DFT results

compound & space group & system & theory & remark & result & observed \\
\hline
NbPt & P4/mmm, No. 123 & - & DFT (LDA) & without LO-TO splitting & highest optical phonon frequency at Γ 197 cm^-1 & - \\
C$_8$H$_{24}$N$_7$Ta & C2/m, No. 12 & - & r²SCAN+rVV10 & - & Bader volume averaged over Ta sites 10.3 Å^3; Bader volume averaged over C sites 8.8 Å^3; Bader volume averaged over N sites 12.6 Å^3; Bader volume averaged over H sites 6.7 Å^3 & - \\
Pt$_6$Cu$_5$In & P2/m, No. 10 & - & DFT-r2SCAN & - & first-neighbor distance r(Pt–Cu) 2.62 Å; first-neighbor distance r(Pt–In) 2.70 Å & - \\
Nb$_6$RhSb & Pm$\bar{3}$, No. 200 & - & DFT-r2SCAN & - & net spin moment 0.12 Bohr magnetons per atom & - \\
Na$_2$Al$_2$Se$_3$ & C2/m, No. 12 & - & DFT-r2SCAN & - & mean Bader charge on sodium atoms 0.86 e; mean Bader charge on selenium atoms -1.58 e & - \\
C$_8$H$_{16}$B$_2$CaN$_4$ & Ccce, No. 68 & - & r²SCAN+rVV10 & - & in-plane m$_e$* 8.0 m_0; electron density-of-states effective mass 4.3 m_0; effective DOS N$_c$ (T = 300 K) 2.3e+20 per cm³; spacing of the two lowest CBs 0.00 eV; hole mass 3.8 m_0; m$_h$* (∥ layers) 3.9 m_0 & - \\
CoTi$_3$Sn$_2$(PO$_4$)$_6$ & P1, No. 1 & - & r²SCAN+U & - & energy above the hull (EAH) 5 meV atom⁻¹; crystal density 3.57 g/cc; formation energy per atom including spin-orbit coupling -2.562 eV per atom & - \\
Ti$_2$V$_3$Al$_3$ & Pmmm, No. 47 & - & DFT-r2SCAN & - & net spin moment 0.00 Bohr magnetons per atom & - \\
Li$_4$ZnNpO$_6$ & C2, No. 5 & - & r²SCAN shifted to the HSE06 gap & - & n(0) 1.99; ε$_{inf}$ 3.96; index of refraction at 589 nm 2.04; optical anisotropy Δn in the long-wavelength limit 0.070; birefringence at 589 nm 0.077; V$_d$ 29 & - \\
NbB$_2$ (0001)/cubic PbTiO$_3$ (100) Schottky contact & - & - & r²SCAN+rVV10 with HSE06 band edges & this method failed a lab check: a barrier's change between two metals on one substrate & E$_c$ − E$_F$ at the interface 0.126 eV; E$_F$ − E$_v$ at the interface 2.58 eV & - \\
AgSbTeO$_6$ & P$\bar{3}$1c, No. 163 & mobile electrons & r²SCAN+SOC & The undoped crystal's own electrons and holes change the coefficient by 10 μV/K or more up to 10¹⁸ per cm³ at 600 K and up to 10¹⁹ at 900 K, and the second set's often at heavier doping and lower temperature too. Those values hang on the gap, and on giving electrons and holes the same relaxation time. r2SCAN usually makes a gap too narrow. HSE06 gives these bands a gap of 1.85 eV & peak relaxation-time-normalized power factor at 300 K 2.5 ×10¹⁰ W/(m K² s); peak relaxation-time-normalized power factor at 600 K 6.9 ×10¹⁰ W/(m K² s); peak relaxation-time-normalized power factor at 900 K 12 ×10¹⁰ W/(m K² s) & - \\
In$_{0.5625}$Ga$_{0.4375}$As/GaSb heterostructure grown on AlAs$_{0.3125}$Sb$_{0.6875}$(001) & - & - & HSE06+SOC & - & conduction-band edge of GaSb above that of In$_{0.5625}$Ga$_{0.4375}$As 0.893 eV; valence-band edge of In$_{0.5625}$Ga$_{0.4375}$As above that of GaSb -0.603 eV; calculated band gap of In$_{0.5625}$Ga$_{0.4375}$As 0.381 eV; calculated band gap of GaSb 0.671 eV & - \\
orthorhombic-I ZrO2 & Pbca & - & DFT-r2SCAN & - & energy above the hull (EAH) 13 meV atom⁻¹; crystal binding energy relative to isolated atoms 7.52 eV per atom; crystal density 6.04 g/cc & ZrO2 (phase not stated): cohesive energy 7.573 eV per atom (heats of formation), density 6.1 g/cm³ (ceramic, hot isostatically pressed) \\
Nb$_5$Ga$_2$Sn & Fmmm, No. 69 & - & DFT-r2SCAN & - & interband contribution to ε$_2$ at 3 eV 17; interband contribution to ε$_2$ at 5 eV 8.5 & - \\
CsMg$_3$ZnPAs$_2$ & Pmm2, No. 25 & - & DFT-r2SCAN & - & energy at which optical absorption first reaches 10 per micrometre 2.658 eV; optical reflectance for 589 nm light 27.03 %; index of refraction at 589 nm 3.160; extinction coefficient k at 589 nm 0.127; index of refraction at 193 nm 1.177; extinction coefficient k at 193 nm 2.112 & - \\
Sc$_3$Zr$_3$NiTe$_2$ & P$\bar{6}$2m, No. 189 & - & DFT-r2SCAN & - & Sc 3d contribution to N(E$_F$) in states per eV per Sc atom 0.84; Zr 4d contribution to N(E$_F$) in states per eV per Zr atom 1.16; Ni 3d contribution to N(E$_F$) in states per eV per Ni atom 0.38; Te 5s contribution to N(E$_F$) in states per eV per Te atom 0.003; Te 5p contribution to N(E$_F$) in states per eV per Te atom 0.073 & - \\
ordered MnHg$_{0.5}$Cd$_{0.5}$ & I4/mmm, No. 139 & - & DFT-r2SCAN & - & G 28 GPa; elastic modulus 76 GPa & - \\
La2NiCu3 & Pmm2 & - & DFT-r2SCAN & - & number of electrons in occupied 3d states per Cu atom 9.7; mean energy of the filled copper 3d states measured from the Fermi level -3.21 eV & - \\
ordered InAs$_{0.4}$Sb$_{0.6}$ & R3m, No. 160 & - & DFT-r2SCAN & - & lowest Γ-point phonon frequency excluding acoustic modes (imaginary reported as negative) 27.05 cm^-1 & - \\
Y$_3$NbO$_7$ & C222$_1$, No. 20 & mobile electrons & HSE06+SOC & - & thermoelectric power at 900 K and a carrier density of 1e+18 cm⁻³ -741 uV/K; thermoelectric power at 900 K and a carrier density of 1e+19 cm⁻³ -543 uV/K; thermoelectric power at 900 K and a carrier density of 1e+20 cm⁻³ -346 uV/K; thermoelectric power at 900 K and a carrier density of 1e+21 cm⁻³ -162 uV/K & - \\
Ba$_3$V$_2$O$_8$ (01$\bar{1}$2) with an InSb (110) overlayer & - & - & r²SCAN+rVV10 & - & interfacial work of separation 0.45 J/m2; shortest distance across the interface 2.17 Å; dipole potential step across the interface 1.24 eV & - \\
Cu$_2$NiO$_4$ & C2/c, No. 15 & - & DFT-r2SCAN & - & compression modulus 156 GPa & - \\
6H-SiC & P63mc & holes & r²SCAN+SOC & - & thermoelectric power at 300 K and a carrier density of 1e+18 cm⁻³ 608 uV/K; thermoelectric power at 300 K and a carrier density of 1e+19 cm⁻³ 410 uV/K; thermoelectric power at 300 K and a carrier density of 1e+20 cm⁻³ 215 uV/K; thermoelectric power at 300 K and a carrier density of 1e+21 cm⁻³ 58 uV/K & - \\
CsSmHgTe$_3$ & Cmcm, No. 63 & - & r²SCAN+rVV10 & 4f levels left out & energy above the hull (EAH) 0.0 meV atom⁻¹; crystal density 6.43 g/cc; formation energy per atom including spin-orbit coupling -1.200 eV per atom & - \\